First-principles data

Formula; Symmetry; Theory; Result
NiBi; Cmcm; r²SCAN; volume of the unit cell (Z = 4) 149.4 Å³
BiIn3O6; R3, rhombohedral; PBEsol; volume of the unit cell (hexagonal axes, 30 atoms) 407.8 Å³